Task: estimate the DFT (PBEsol) result for intermetallic TaMnCoGa in F-43m, #216.
Answer: unit cell volume (Z = 4) 202.4 Å³

Q: What does PET-MAD-S 1.6 (machine-learned potential) give for ScInTe2 in R-3m?
A: The unit-cell volume (hexagonal axes) is 364.1 Å³ and the number of formula units Z is 3.

Task: estimate the r2SCAN meta-GGA result for the lanthanum platinum zinc boride La2Pt6ZnB in R-3m, #166.
Answer: unit cell volume (hexagonal axes) 552.9 Å³, number of atoms in the cell 30 and volume per atom 18.43 Å³

Q: What does r2SCAN+rVV10 give for the lithium bismuth telluride LiBiTe2 in R-3m, #166?
A: The cell volume (hexagonal axes, 12 atoms) is 351.4 Å³.

Q: What does r2SCAN0 give for the zirconium vanadium oxide Zr15VO32 in P1, #1?
A: The unit cell volume is 526.6 Å³, the number of formula units Z is 1 and the volume per atom is 10.97 Å³.

Q: What does r2SCAN meta-GGA give for Sm2Mg3Cd in R-3m?
A: The conventional cell volume (hexagonal axes) is 461.2 Å³, the number of formula units Z is 3 and the volume per atom is 25.62 Å³.

Q: What does WC give for the tantalum niobium carbide TaNbC2 in P4/mmm, #123?
A: The cell volume is 44.05 Å³ and the number of formula units Z is 1.

Q: What does DFT-LDA give for W in Im-3m?
A: The unit cell volume is 31.01 Å³, the number of atoms in the cell is 2 and the volume per atom is 15.50 Å³.

Task: estimate the optB88-vdW result for the barium zinc vanadium oxide Ba2ZnV2O8 in P2_1/c, #14.
Answer: volume of the unit cell 794.0 Å³, number of formula units Z 4 and volume per atom 15.27 Å³

Task: estimate the DFT (PBEsol) result for Ga5P2As2Sb in R3m, #160.
Answer: cell volume (hexagonal axes) 682.6 Å³ and number of atoms in the cell 30

Q: What does r2SCAN meta-GGA give for Cr2VBO6 in Pna2_1, #33?
A: The cell volume V is 370.4 Å³ and the number of formula units Z is 4.

Task: estimate the r2SCAN meta-GGA result for Hf2TiNi2Pt2As4 in Pm, #6.
Answer: unit cell volume (11 atoms) 181.3 Å³ and volume per atom 16.48 Å³